Task: estimate the r²SCAN result for Mg4La5Sr (space group #123).
Answer: density of states at the Fermi level 0.80 per eV per atom

Task: estimate the r²SCAN result for Sc8CSe4S3 (space group #166).
Answer: density of states at the Fermi level 0.38 per eV per atom

Q: What does r2SCAN+rVV10 give for BiGa (space group #129)?
A: The density of states at the Fermi level is 0.31 per eV per atom.

Task: estimate the r2SCAN+rVV10 result for SnAg3Te4 (space group #121).
Answer: density of states at the Fermi level 0.52 per eV per atom

Task: estimate the r²SCAN result for Zn3AgLa6 (space group #11).
Answer: density of states at the Fermi level 0.95 per eV per atom

Q: What does r²SCAN give for Co3NiAs4 (space group Pm)?
A: The density of states at the Fermi level is 0.37 per eV per atom.

Q: What does r²SCAN give for La2GdMg3Ir2Pd (space group Amm2)?
A: The density of states at the Fermi level is 0.59 per eV per atom.

Task: estimate the r²SCAN result for CuPd4Cr (space group #123).
Answer: density of states at the Fermi level 0.59 per eV per atom

Q: What does r²SCAN give for Ra5HO4 (space group #12)?
A: The density of states at the Fermi level is 0.26 per eV per atom.

Task: estimate the r²SCAN result for Zn5Hf (space group #65).
Answer: density of states at the Fermi level 0.32 per eV per atom

Q: What does r²SCAN give for In7ZnBa2 (space group #115)?
A: The density of states at the Fermi level is 0.31 per eV per atom.

Task: estimate the r2SCAN+rVV10 result for CaCoB (space group P4/nmm).
Answer: density of states at the Fermi level 0.18 per eV per atom

Task: estimate the r²SCAN result for Sn2GaAu (space group #160).
Answer: density of states at the Fermi level 0.41 per eV per atom

Task: estimate the r²SCAN result for InPtDy (space group #189).
Answer: density of states at the Fermi level 0.80 per eV per atom

Q: What does r²SCAN give for Ga2Zn2Cu5 (space group #12)?
A: The density of states at the Fermi level is 0.26 per eV per atom.

Task: estimate the r²SCAN result for Ta4GeC2 (space group Cmcm).
Answer: density of states at the Fermi level 0.34 per eV per atom

Q: What does r²SCAN give for Mg4YSr (space group #216)?
A: The density of states at the Fermi level is 0.64 per eV per atom.

Q: What does r²SCAN give for ZnY6S5 (space group #12)?
A: The density of states at the Fermi level is 0.32 per eV per atom.

Q: What does r²SCAN give for ZnPt6Hf (space group #123)?
A: The density of states at the Fermi level is 0.65 per eV per atom.

Q: What does r²SCAN give for Co3Fe (space group #74)?
A: The density of states at the Fermi level is 0.66 per eV per atom.

Q: What does r²SCAN give for GaTi3C (space group #127)?
A: The density of states at the Fermi level is 0.54 per eV per atom.

Q: What does r²SCAN give for La8Ge5Sb (space group I-4)?
A: The density of states at the Fermi level is 0.72 per eV per atom.

Q: What does r²SCAN give for Al12AgSc4 (space group #229)?
A: The density of states at the Fermi level is 0.34 per eV per atom.

Q: What does r²SCAN give for Ti5B2As (space group I4/mcm)?
A: The density of states at the Fermi level is 0.86 per eV per atom.

Task: estimate the r²SCAN result for Zn6AgPt5 (space group #65).
Answer: density of states at the Fermi level 0.21 per eV per atom

Task: estimate the r²SCAN result for Ga2AuTi (space group #63).
Answer: density of states at the Fermi level 0.25 per eV per atom

Q: What does r²SCAN give for CaY2Rh3 (space group P4/mmm)?
A: The density of states at the Fermi level is 0.39 per eV per atom.

Task: estimate the r²SCAN result for Al6Ag6Mg (space group #191).
Answer: density of states at the Fermi level 0.21 per eV per atom

Task: estimate the r²SCAN result for Sc2HfZn8 (space group C2/m).
Answer: density of states at the Fermi level 0.43 per eV per atom

Q: What does r²SCAN give for SnAl2La6 (space group #71)?
A: The density of states at the Fermi level is 0.89 per eV per atom.

Q: What does r²SCAN give for Pa2AsN2 (space group P-3m1)?
A: The density of states at the Fermi level is 0.36 per eV per atom.

Task: estimate the r²SCAN result for SnGaInAu3 (space group #11).
Answer: density of states at the Fermi level 0.30 per eV per atom